Simulation summary

Gd4Se3S4 (C2/m) / r²SCAN+rVV10 / E_hull: 22 meV atom⁻¹ / cohesive energy: 5.52 eV/atom / ρ: 5.76 g/cm^3
SrCaZnSbAs (Cmc21) / r²SCAN+rVV10 / E_hull: 55 meV atom⁻¹ / cohesive energy: 3.38 eV/atom / ρ: 4.62 g/cm^3 / DFT+SOC formation energy: -1.045 eV/atom
RbLiPdF6 (P312) / r2SCAN / E_hull: 23 meV atom⁻¹ / cohesive energy: 3.60 eV/atom / ρ: 3.57 g/cm^3
SmNaSe2 (R-3m) / r²SCAN+rVV10 (remark: 4f levels left out) / E_hull: 0.0 meV atom⁻¹ / ρ: 5.26 g/cm^3